[HSE06+SOC] Cd2P3Cl (C2/c, monoclinic): intrinsic thermopower at 900 K = -390 μV/K
[DFT-r2SCAN] YMg2Ga3 (P-3m1, trigonal): NN Mg–Ga separation = 2.84 Å, NN Y–Ga separation = 3.00 Å
[B3LYP] PbCuAsS3 (Pmn21): high-frequency relative permittivity = 6.54
[DFT-r2SCAN] Sr3Nb4O12 (Im-3): Bader volume averaged over Sr sites = 15.9 Å^3, Bader volume averaged over Nb sites = 9.4 Å^3, Bader volume averaged over O sites = 13.9 Å^3
[r2SCAN+rVV10] C7H8N2OS (P2_1/c, monoclinic): zz component of the O electric-field-gradient tensor in its principal axis system = -13.7 ×10²¹ V/m², asymmetry parameter of the electric field gradient at O = 0.28, magnitude of CQ(O) = 8.51 MHz, highest ν_NQR(O) = 2.52 MHz, zz component of the S electric-field-gradient tensor in its principal axis system = 16.7 ×10²¹ V/m², asymmetry parameter of the electric field gradient at S = 0.54
[DFT-r2SCAN] Zr4C2Se (R-3m, rhombohedral): interband ε2 averaged over 800–2500 nm = 28
[DFT-r2SCAN] yavapaiite-type BaTi(PO4)2: NN P–O separation = 1.51 Å, NN Ti–O separation = 1.89 Å, NN Ba–O separation = 2.81 Å
[SevenNet-l3i5+D3(BJ) (machine-learned potential)] Dy2Si2O7 (C2/m, monoclinic): Voigt–Reuss–Hill shear modulus = 57.68 GPa, polycrystalline Young's modulus (Hill) = 152.7 GPa, Poisson's ratio (Voigt–Reuss–Hill average) = 0.323, aggregate compressional wave velocity VP = 6.242 km/s, vt (polycrystal) = 3.189 km/s, θD from elastic constants = 450.9 K
[AM05] Mg3Y3CuZn2(10-10) slab (P-62m, hexagonal), 19.2 Å film: D(E) averaged from about 0.2 eV below to about 0.2 eV above EF = 1.035 states/eV per atom
[MACE-MPA-0 (machine-learned potential)] Zr2MnIr2RuAl2 (P-4m2, tetragonal): atomic volume = 15.7 Å^3/atom
[r2SCAN+U] MgNi2O4 (Pbcm, orthorhombic): magnetic moment per atom = 0.29 Bohr magnetons per atom
[r2SCAN+U] CaFeSn2O6 (P42/nmc), at 300 K: third-order force as a percentage of the second-order force for classical thermal displacements = 15, 100 × τ_4ph⁻¹/τ_total⁻¹ for heat-carrying modes = 20, percent of lattice heat conduction due to interband phonon tunneling = 18
[r2SCAN shifted to the HSE06 gap+SOC] Tl2CdGeTe4 (I-42m, tetragonal): calculated blueshift of the absorption onset from the bandgap = 0.44 eV, E_onset (direct absorption, α = 10/μm) = 1.57 eV, direct optical absorption coefficient α at λ = 589 nm = 22 per μm, limiting efficiency of a 0.5-micrometre-thick solar cell based on the direct absorption spectrum = 15.7 %
[DFT-r2SCAN] Sc2Pd4InSn (R-3m, rhombohedral) (remark: metallic, and in good metals electrons carry most of the heat): ratio of bulk to shear moduli (K/G) = 3.24, vl = 4.62 km/s, transverse wave speed cT = 2.16 km/s, average sound velocity = 2.43 km/s, characteristic Debye temperature Θ = 279 K, minimum lattice thermal conductivity = 0.74 W/m-K
[DFT-HSE06] SrCu3O4 (P4/mmm, tetragonal) (remark: doubtful): atomic volume = 13.5 Å^3/atom
[r2SCAN+rVV10] Ta4MoSe10 (R3m, rhombohedral): unit cell dimension a = 3.424 Å, c lattice constant = 96.75 Å, theoretical density = 8.160 g/cm3, average distance from each atom to its closest neighbor = 2.581 Å
[r2SCAN+U] Ba2MnNbO6 (I4/mmm, tetragonal) (remark: Some of its fitted couplings may be false, so none of these values can be relied on): Curie-Weiss temperature θCW = -49 K
[DFT-PBEsol] Mn4CoGa (C2/m) (remark: doubtful): magnetic moment per atom = 0.44 Bohr magnetons per atom
[r2SCAN+rVV10 with HSE06 band edges] Cu2Al2Te3S (C2), N on S's site, in the growth that favours it most: energy of defect formation with the Fermi level at the gap centre = 1.73 eV
[DFT-HSE06] Hg(SH)Cl (P6_3mc, hexagonal): calculated minimum direct band gap = 2.21 eV, calculated band gap with SOC = 2.14 eV
[DFT-PBEsol] La2Ru2Si2O (P-4m2, tetragonal): atomic volume = 18.8 Å^3/atom
[r2SCAN+rVV10 shifted to the HSE06 gap] CsK2LaBr6 (R3, rhombohedral): long-wavelength refractive index = 1.63, high-frequency relative permittivity = 2.67, real part of the complex refractive index at 589 nm = 1.66, long-wavelength Δn = 0.001, Δn(589 nm) = 0.001, νd = 37
[DFT-r2SCAN] Ba8PdPtAu2 (P2/m, monoclinic): Bader volume averaged over Ba sites = 43.6 Å^3, Bader volume averaged over Pd sites = 50.0 Å^3, Bader volume averaged over Pt sites = 50.2 Å^3, Bader volume averaged over Au sites = 56.0 Å^3
[HISS] In4Al4AsP5Sb2 (P1) (remark: doubtful: it includes the strain energy of another functional's geometry): mixing enthalpy with respect to Cm In2Al2P3Sb and Cm In2Al2As3Sb = 5.591 meV per atom